First-principles data

At the r2SCAN level, Sc2Mg3Ag4 (No. 164) shows a ρλ product along the least favorable axis of 14.5 ×10⁻¹⁶ Ω m².
According to r2SCAN, Ba2AuGa7 (No. 115) has a ρλ product along the least favorable axis of 42.1 ×10⁻¹⁶ Ω m².
According to r2SCAN, Mg2HfTi (No. 160) has a ρλ product along the least favorable axis of 51.9 ×10⁻¹⁶ Ω m².
According to r2SCAN, La2Pd6Sb (C2/m) has a ρλ product along the least favorable axis of 23.6 ×10⁻¹⁶ Ω m².
At the r2SCAN level, BaCa (P4/nmm) shows a ρλ product along the least favorable axis of 61.6 ×10⁻¹⁶ Ω m².
At the r2SCAN level, ZrNb2Al5 (I4/mmm) shows a ρλ product along the least favorable axis of 31.3 ×10⁻¹⁶ Ω m².
According to r2SCAN, Ni3InSnS2 (R-3m) has a ρλ product along the least favorable axis of 20.6 ×10⁻¹⁶ Ω m² and a degree of transport spin polarisation of 13 %.
According to r2SCAN, IrCu4Zn5 (No. 123) has a ρλ product along the least favorable axis of 18.3 ×10⁻¹⁶ Ω m².
At the r2SCAN level, Cu8Zn3Si (No. 1) shows a ρλ product along the least favorable axis of 11.2 ×10⁻¹⁶ Ω m².
According to r2SCAN+rVV10, Ba2Sr4Sb3F2 (No. 139) has a ρλ product along the least favorable axis of 236 ×10⁻¹⁶ Ω m².
At the r2SCAN level, Sc2MgZrC (P4/mmm) shows a ρλ product along the least favorable axis of 29.0 ×10⁻¹⁶ Ω m².
According to r2SCAN, Ca4Mg3Ga (P4/mmm) has a ρλ product along the least favorable axis of 17.2 ×10⁻¹⁶ Ω m².
According to r2SCAN, CaNiGe3 (No. 107) has a ρλ product along the least favorable axis of 18.2 ×10⁻¹⁶ Ω m².
At the r2SCAN+rVV10 level, Ba2ZnSnN (No. 11) shows a ρλ product along the least favorable axis of 442 ×10⁻¹⁶ Ω m² and a degree of transport spin polarisation of 4 %.
At the r2SCAN+U level, orthorhombic holmium nickelate shows a ρλ product along the least favorable axis of 56.1 ×10⁻¹⁶ Ω m² and a degree of transport spin polarisation of 100 %.